PBEsol+DMFT predicts that CoSiTa (Cmcm) has a maximum long-time d-shell magnetic moment in the paramagnetic phase of 0.109 μ_B, a max. instantaneous d moment of 1.386 μ_B and a quasiparticle mass renormalisation of 1.181.
PBEsol+DMFT gives a (0001) film of Li2NiO2 (about 10 Å thick, with Cu for the outermost Li) a maximum long-time d-shell magnetic moment in the paramagnetic phase of 1.887 μ_B and a max. instantaneous d moment of 1.917 μ_B.